Compound, Symmetry, Case, Functional, Remark, Result
C15 NbCr2, Fd-3m, "+1.6% uniaxial strain along [001], other dimensions held", DFT-PBEsol, -, min. optical phonon freq. at Γ (imag. as negative) 186.7 1/cm
Ba1 O6 Sb1 V1, P-31c, -, DFT-r2SCAN, -, vibrational frequency with the highest IR intensity 289 1/cm; intensity of the strongest infrared line 2784 km/mol; combined IR intensity of all vibrational modes 9444 km/mol; highest polar longitudinal optical phonon frequency 705 1/cm
Ir-Al compound Ir2Al9, P21/c, "(010) surface, terminated by Al over Al", DFT-r2SCAN, -, direction-averaged surface stress (tensile positive) 0.5 N/m
tin(II) oxysulfate (Sn2O(SO4)), P-421c, "Sn-site Nd, site 8e, (x, y, z) = (0.01, 0.16, 0.13), μ limit with the lowest defect E_form", r2SCAN with HSE06 band edges, -, formation energy (EF = Eg/2) 1.86 eV
Y2MgSe4 (yttrium magnesium selenide), Fd-3m, holes, r2SCAN with spin–orbit coupling, -, thermoelectric power at 900 K and a carrier density of 1e+18 cm⁻³ 684 μV K⁻¹; thermoelectric power at 900 K and a carrier density of 1e+19 cm⁻³ 486 μV K⁻¹; thermoelectric power at 900 K and a carrier density of 1e+20 cm⁻³ 291 μV K⁻¹; thermoelectric power at 900 K and a carrier density of 1e+21 cm⁻³ 118 μV K⁻¹
As2 Bi3 La6 Te1, C2/m, -, r2SCAN+rVV10, -, elastic tensor component C11 139 GPa; elastic tensor component C12 20.0 GPa; elastic tensor component C13 23.3 GPa; elastic tensor component C22 104 GPa; elastic tensor component C23 56.9 GPa; elastic tensor component C33 100 GPa
CsK2Br3 (cesium potassium bromide), I4/mmm, -, DFT-PBEsol, -, min. optical phonon freq. at Γ (imag. as negative) 25.41 1/cm; mean high-frequency relative permittivity 2.621; static refractive index n(0) averaged over directions 1.619; linear birefringence (e-ray index minus o-ray index) -0.002
sodium bismuth titanate (NaBiTi2O6), R3, -, r2SCANh, -, E_f -2.65 eV atom⁻¹
Ti-Pt-Zn-Ga compound TiPt2Zn2Ga, Pmc21, -, DFT-r2SCAN, -, E_f -0.63 eV atom⁻¹
Mg4NiRh6As6 (magnesium nickel rhodium arsenide), P42/mmc, -, DFT-r2SCAN, -, net spin moment 0.00 Bohr magnetons per atom
amorphous Al65Si35 oxynitride with 18% N, -, -, r2SCAN+rVV10, a learned potential made the glass, specific heat capacity in the harmonic approximation at 100 K 0.219 J/g·K; specific heat capacity in the harmonic approximation at 150 K 0.386 J/g·K; specific heat capacity in the harmonic approximation at 200 K 0.534 J/g·K; specific heat capacity in the harmonic approximation at 250 K 0.659 J/g·K; specific heat capacity in the harmonic approximation at room temperature 0.760 J/g·K; specific heat capacity in the harmonic approximation at 400 K 0.905 J/g·K
1T-HfTe2, P-3m1, -, DFT (LDA), doubtful, DOS near EF (about ±0.4 eV) 0.270 states/eV per atom